[PBE+D3(BJ)] Mg3Ga2O5Cl2 (I4/mmm): cell volume V = 320.5 Å³, number of atoms in the cell = 24, volume per atom = 13.36 Å³
[r2SCAN+rVV10+SOC] Pt3Te4Se2 (R3): cell volume V (hexagonal axes, Z = 3) = 638.7 Å³